First-principles data

Crystal; Symmetry; Method; Result
InPbLiO4; P4322; r2SCAN+rVV10; "volume of the unit cell 374.6 Å³; number of formula units Z 4"
ScSb; Pm-3m; DFT-PBEsol; "volume of the unit cell (Z = 1) 45.62 Å³; volume per atom 22.81 Å³"
Hf2InLiO6; R3; MACE-MPA-0 (machine-learned potential); volume of the unit cell (hexagonal axes, 30 atoms) 376.9 Å³
FeB-type TiSi; Pnma; PET-MAD-S 1.6 (machine-learned potential); "volume of the unit cell 118.6 Å³; number of atoms in the cell 8; volume per atom 14.82 Å³"
RuMg3O5; P-1; DFT-r2SCAN; "volume of the unit cell (Z = 4) 377.3 Å³; volume per atom 10.48 Å³"
AlGa3AsP3; Pmm2; mBEEF; "volume of the unit cell 167.5 Å³; number of atoms in the cell 8"
BiSn2Ag6Co3; P3m1; PET-OMat-S (machine-learned potential); "volume of the unit cell (Z = 1) 217.2 Å³; volume per atom 18.10 Å³"
AlTi2C MAX phase; P63/mmc; DFT (LDA); volume of the unit cell (Z = 2) 106.3 Å³
Sc2O2IBr; C2/m; HSE06+D3; volume of the unit cell (24 atoms) 482.4 Å³
NbWHfC3; I4mm; r2SCAN+D3(BJ)+SOC; "volume of the unit cell 133.9 Å³; number of atoms in the cell 12"
L12 Pt3Y; Pm-3m; PET-OMAD-S (machine-learned potential); "volume of the unit cell 66.93 Å³; number of formula units Z 1"
NaLiBiSb; P212121; r2SCAN+rVV10; "volume of the unit cell 456.2 Å³; number of atoms in the cell 16"
TbNdNi2Cd8; Cmmm; DFT-PBE; volume of the unit cell (Z = 4) 1041 Å³
InCaRbF6; Imma; DFT-r2SCAN; volume of the unit cell (36 atoms) 715.7 Å³
SiN; Pbca; r2SCANh; volume of the unit cell (16 atoms) 187.8 Å³
Al3Ga2In3N8; P3m1; DFT-PBE; "volume of the unit cell 205.8 Å³; number of formula units Z 1"
LiPtIn2; Fm-3m; DFT-r2SCAN; "volume of the unit cell 280.0 Å³; number of atoms in the cell 16"
rhombohedral CuLaO3; -; vdW-DF; volume of the unit cell (hexagonal axes, 30 atoms) 373.8 Å³
CoBaLiH6; R3m; DFT-r2SCAN; volume of the unit cell (hexagonal axes, Z = 3) 316.2 Å³
Cr3CAs; Cmcm; DFT-PBE; volume of the unit cell (20 atoms) 226.8 Å³
PbSrN2; I-42d; DFT-HSE06; "volume of the unit cell 293.7 Å³; number of formula units Z 4; volume per atom 18.35 Å³"
Al3NiMg; Pnma; DFT-r2SCAN; volume of the unit cell (Z = 4) 324.2 Å³
MnNaF5; C2/c; DFT-r2SCAN; "volume of the unit cell 373.2 Å³; number of atoms in the cell 28"
Rb4GeP4Se12; Pca21; LAK; "volume of the unit cell 2671 Å³; number of atoms in the cell 84; volume per atom 31.80 Å³"
NiAs-type NiTe; -; DFT-PBEsol; volume of the unit cell (Z = 2) 70.75 Å³
Hf2O; Pnnm; DFT-r2SCAN; "volume of the unit cell (6 atoms) 91.44 Å³; volume per atom 15.24 Å³"
MgTe; F-43m; DFT-PBEsol; "volume of the unit cell (8 atoms) 267.2 Å³; volume per atom 33.40 Å³"
NbZrSr2O6; P4/mmm; DFT-r2SCAN; "volume of the unit cell 137.2 Å³; number of formula units Z 1"
GaBN2; P-4m2; DFT-PBEsol; "volume of the unit cell 33.47 Å³; number of atoms in the cell 4"
W2CrMoO12; Pmm2; MACE-MPA-0 (machine-learned potential); volume of the unit cell (16 atoms) 226.6 Å³
La2SSe2; Cmcm; DFT (LDA); "volume of the unit cell 540.4 Å³; number of atoms in the cell 20; volume per atom 27.02 Å³"
TiO2-B; -; MACE-MPA-0+D3(BJ) (machine-learned potential); "volume of the unit cell 290.3 Å³; number of atoms in the cell 24"